First-principles data

## trigonal B2Ni4O25S6 (space group P-3, No. 147)
HSE06 results
largest unsigned sphere-projected magnetic moment among nickel sites: 1.75 μB

## BaCuPuSe4 (space group P21/m)
r2SCAN+rVV10 results
Fermi-level density of states g(E_F) in the presence of SOC: 0.30 per eV per atom

## Ag3As (space group I4/mmm)
r²SCAN results
As-site V_zz: 3.17 ×10²¹ V/m²
η_Q(As): 0.00
unsigned quadrupole coupling constant (QCC) of As: 23.8 MHz
max. NQR freq. (As): 11.9 MHz

## Y2Sc2AlN5 (space group R-3m)
HSE06 results
calculated bandgap energy: 1.2 eV

## α-La2O6W
HSE06 results
magnetization M: 0.0 μB/atom

## monoclinic C2H9GaN2 (space group Cc, No. 9)
r2SCAN+rVV10 shifted to the HSE06 gap results
threshold energy for direct absorption of 1 per micrometer: 5.69 eV
calculated E_onset − E_g: 0.40 eV
threshold energy for direct absorption of 10 per micrometer: 6.74 eV
absorption coefficient at 589 nm from direct transitions: 0.00 per μm
limiting efficiency of a 0.5-micrometre-thick solar cell based on the direct absorption spectrum: 0.0 %

## CaLu2O4 (space group Pnma), O vacancy, site 4c at 0.49 0.25 0.29
r2SCAN with HSE06 band edges results
remark: further charges may be stable
emission FWHM at 300 K for hole capture in charge state +1: 0.63 eV

## BaRh2Sb (space group R-3m)
r2SCAN+rVV10 results
E_f: -0.6 eV atom⁻¹

## tetragonal Ir2NiSi(001) surface (space group I4/mcm, No. 140), NiSi-terminated, with 2 Ir beneath
r²SCAN results
work function Φ: 4.6 eV

## orthorhombic Ag2BiNa4Sb (space group Amm2, No. 38), V_{Ag}^{×} center, 32-atom cell, from the pure elements
r²SCAN results
E_form: 0.9 eV

## triclinic Bi4MgO8 (space group P-1, No. 2), +1% biaxial strain in the (001) plane
GGA-PBEsol results
remark: without LO-TO splitting
highest Γ-point phonon frequency: 521 cm^-1

## orthorhombic CoGa3 (space group Pnma, No. 62)
r²SCAN results
DOS at E_F: 0.42 per eV per atom

## LaMoF6 (space group C2/m)
r2SCAN+U results
rate of change of the band gap with pressure: 13.9 meV/GPa
calculated dE_g/d ln V: -0.82 eV
calculated dE_g^dir/d ln V: -0.91 eV
d(log moment)/d(log volume): 0.01
bulk modulus (K): 59.0 GPa

## tetragonal Fe3Ni4 (space group I4/mmm, No. 139)
r²SCAN results
ρλ figure of merit along the worst transport axis: 12.6 ×10⁻¹⁶ Ω m²
transport spin polarization: 80 %

## BaGeReO6 (space group P312)
r²SCAN results
energy offset ΔE to the next same-spin valence band: 2.25 eV

## tetragonal CaSn2Sr2 (space group P4/mbm, No. 127)
r²SCAN results
E_f: -0.7 eV atom⁻¹

## orthorhombic Ga2Mg3Rh (space group Immm, No. 71)
r²SCAN results
400–700 nm absorption cross section per volume of a sphere in water in the small-particle limit: 19 μm²/μm³
700–1350 nm absorption cross section per volume of a sphere in water in the small-particle limit: 5.1 μm²/μm³

## orthorhombic GeO8TiZr2 (space group Imm2, No. 44)
PBEsol0 results
calculated bandgap energy: 4.5 eV

## 1T-platinum(IV) sulfide (space group P-3m1, No. 164), P_{S} center, in the growth that favours it most
r2SCAN+rVV10 with HSE06 band edges results
energy of formation for net charge 0 with the electron chemical potential at the VBM: 1.52 eV
energy of formation for net charge -1 with the electron chemical potential at the VBM: 1.81 eV

## B2 MnNi, +1% biaxial strain in the (001) plane
HSE06 results
N(E) within ~0.2 eV of E_F: 0.125 states/eV per atom
spin polarization ratio near the Fermi energy: 99.99 %
maximum local spin moment: 3.992 μB

## AuGa2–Ge(111) interface
r²SCAN results
interfacial energy γ: 0.36 J m⁻²

## orthorhombic PdPt2Si (space group Fmmm, No. 69)
r2SCAN+SOC results
N(E) within ~0.4 eV of E_F: 0.328 states/eV per atom

## tetragonal BiMg2Rb2Sb (space group P4mm, No. 99)
r2SCAN+rVV10 shifted to the HSE06 gap results
calculated E_onset − E_g: 0.13 eV
threshold energy for direct absorption of 10 per micrometer: 2.47 eV
absorption coefficient at 589 nm from direct transitions: 4.8 per μm
limiting efficiency of a 0.5-micrometre-thick solar cell based on the direct absorption spectrum: 27.5 %

## tetragonal gallium(III) phosphide (space group I4/m, No. 87), at 1 GPa
PET-MAD-S 1.6 (machine-learned potential) results
lowest Γ-point phonon frequency excluding acoustic modes (imaginary reported as negative): 18.57 cm^-1

## trigonal IrKS2(11-20) surface (space group P-3m1, No. 164), 11.0 Å film
optB88-vdW results
surface ionisation energy: 3.5 eV

## tetragonal As2BaMnRu (space group I-4m2, No. 119)
r²SCAN results
bulk modulus B: 72 GPa

## orthorhombic AgCaLaTe3 (space group Cmcm, No. 63)
GGA-PBEsol results
average volume per atom: 30 Å³ per atom

## orthorhombic AgF3Ni (space group Pnma, No. 62), at 300 K
r2SCAN+U results
a-axis phonon thermal conductivity κ_ph: 1.7 W/(m K)
b-axis lattice thermal conductivity: 1.6 W/(m K)
LTC along the c-axis: 1.6 W/(m K)

## triclinic CuGe12P3Si16 (space group P1, No. 1)
r²SCAN results
ratio of bulk to shear moduli (K/G): 1.39
longitudinal elastic wave velocity (v_l): 6.74 km s⁻¹
v_t: 4.08 km s⁻¹
average elastic wave velocity v_m: 4.51 km s⁻¹
Θ_D: 489 K
minimum lattice thermal conductivity κ_min: 1.1 W/(m K)

## orthorhombic BaMgTe2 (space group Pnma, No. 62), V_{Mg} center, in the growth that favours it most
r2SCAN+rVV10 with HSE06 band edges results
energy of formation for net charge +2 with the electron chemical potential at the VBM: 1.03 eV
energy of formation for net charge +1 with the electron chemical potential at the VBM: 1.07 eV
energy of formation for net charge 0 with the electron chemical potential at the VBM: 0.91 eV
energy of formation for net charge -1 with the electron chemical potential at the VBM: 1.27 eV
energy of formation for net charge -2 with the electron chemical potential at the VBM: 1.92 eV

## Y2TiNi3Ge4 (space group P-4m2)
r²SCAN results
Y 4d PDOS at E_F (states/eV/Y atom): 0.35
Ti 3d PDOS at E_F (states/eV/Ti atom): 1.13
Ni 3d PDOS at E_F (states/eV/Ni atom): 0.44
Ge 4s PDOS at E_F (states/eV/Ge atom): 0.019
Ge 4p PDOS at E_F (states/eV/Ge atom): 0.21

## trigonal AlRe8Ti3 (space group P3m1, No. 156), -3% biaxial strain in the (0001) plane
r²SCAN results
remark: doubtful: the average over energy may be far from the value at the Fermi level itself, and can even change the other way
N(E) within ~0.4 eV of E_F: 0.727 states/eV per atom